* vanadium tetrabromide (space group P-42m): r2SCAN+U+rVV10 shifted to the HSE06 gap n(0) 2.00, clamped-ion dielectric permittivity ε(∞) 4.02, refractive index at 589 nm 2.10, direct-transition absorption onset at α = 1 × 10⁴ cm⁻¹ 1.94 eV, calculated excess of the optical onset over the energy gap 0.12 eV, direct-transition absorption onset at α = 10 × 10⁴ cm⁻¹ 2.81 eV
* layered lithium trititanate: r2SCAN shifted to the HSE06 gap n(0) 2.08, clamped-ion dielectric permittivity ε(∞) 4.33, refractive index at 589 nm 2.14, double refraction at long wavelengths 0.078, double refraction for 589 nm light 0.088, νd 26